* TiIr3 intermetallic (P6_3/mmc, #194), vanadium-on-Ti substitution, 1 out of 6: r2SCAN meta-GGA unit-cell edge length a 5.471 Å, lattice parameter c 4.392 Å, average nearest-neighbor distance at the 12-coordinate dopant site 2.707 Å, per-atom volume change ΔV/V_0 -0.674 %
* Nb2Ru5Ir intermetallic (Pbam, #55): r2SCAN meta-GGA average volume per atom 14.6 Å³ per atom
* Pt2SnSeS2 (C2/m, #12): GGA-PBEsol calculated band gap E_g 0.00 eV
* AlGaAsSb (Pmm2, #25), (010) surface, 6.3 Å slab: GGA-PBEsol surface energy per unit area 0.69 J/m^2
* BaH2TeO2F4 (Pmn21), (110) surface, ending in half a plane of H2F2 over F: r2SCAN meta-GGA bulk CBM minus lowest unoccupied surface-state energy 0.66 eV, tensile surface stress τ averaged over in-plane directions 0.8 N/m
* magnesium vanadium tungsten oxide (Mg2VWO6) (P1, #1): r2SCAN+U net magnetic moment μ 0.30 Bohr magnetons per atom
* Cu2CdSnSe2S2 (Fmm2), N on Se's site, in the growth that favours it most: r2SCAN with HSE06 band edges formation energy (charge 0, Fermi level at VBM) 3.35 eV, formation energy (charge -1, Fermi level at VBM) 3.43 eV
* LiRh intermetallic (P-6m2, #187): r2SCAN meta-GGA average volume per atom 13.1 Å³ per atom
* BaIn intermetallic (Cmcm, #63), p-type conduction: r2SCAN with spin–orbit coupling (remark: The undoped crystal's own electrons and holes change the coefficient by 10 μV/K or more up to 10²¹ per cm³ at 300 K, up to 10²¹ at 600 K and up to 10²¹ at 900 K, and the second set's often at heavier doping and lower temperature too. Those values, of which some even have their sign reversed, hang on the overlap, and on giving electrons and holes the same relaxation time. r2SCAN can close a real gap. HSE06 gives these bands no gap) peak thermoelectric power factor per relaxation time at 300 K 0.34 ×10¹⁰ W/(m K² s), peak thermoelectric power factor per relaxation time at 600 K 0.0018 ×10¹⁰ W/(m K² s)
* Sc2PBi (P6_3/mmc, #194), (11-20) plane strained biaxially by +1.5%: HISS average volume per atom 22.9 Å³ per atom
* cesium gold thorium telluride (CsAuThTe3) (Cmcm, #63): r2SCAN+rVV10 shifted to the HSE06 gap long-wavelength refractive index 2.79, ε_inf 7.78, real part of the complex refractive index at 589 nm 3.30, Δn(λ → ∞) 0.266, refractive-index anisotropy at 589 nm 0.347, optical absorption edge at 1 μm⁻¹ (direct transitions only) 2.10 eV
* silver platinum oxide (Ag2PtO4) (C2/m, #12): r2SCAN meta-GGA incompressibility 84 GPa
* MgGaAlTe2Se2 (P1): r2SCAN+rVV10 and r2SCAN dimensionless Fröhlich coupling strength for electrons 0.633, polaron binding energy for electrons 21 meV, conduction-band polaron mass 0.46 mₑ, hole Fröhlich parameter α_h 1.06, polaron binding energy for holes 35 meV, hole-polaron mass m_pol 1.1 mₑ
* Ca4LaO(BO3)3 (Cm): BLYP second-order elastic constant C33 145 GPa, second-order elastic constant C44 32.2 GPa, second-order elastic constant C66 38.2 GPa
* Hf2Al3 intermetallic (Fdd2, #43), (010) surface, a half layer of Hf termination above Al: r2SCAN meta-GGA work function 4.07 eV
* yttrium bismuth arsenide (Y4Bi3As) (Cmmm, #65): r2SCAN+rVV10 EFG tensor eigenvalue V_zz for As -0.81 ×10²¹ V/m², η_Q(As) 0.88, modulus of the arsenic nuclear quadrupole coupling e²Qq/h 6.12 MHz, highest pure quadrupole resonance frequency of arsenic 3.43 MHz